DFT results

Calculations on the Sm-Co-Ga compound Sm2Co2Ga (Immm, orthorhombic) with PBEsol (remark: 4f moments left out) yield a total spin moment of 0.00 μB per formula unit.

With r2SCAN, we obtain for ZnGa4Sb4Te (R3m, rhombohedral) a total spin moment of 0.00 μB per formula unit.

Calculations on ThZrN2 (R-3m) with r2SCAN yield a total spin moment of 0.00 μB per formula unit.

Calculations on PbPd2O4 (I41/a) with PBEsol yield a total spin moment of 0.00 μB per formula unit.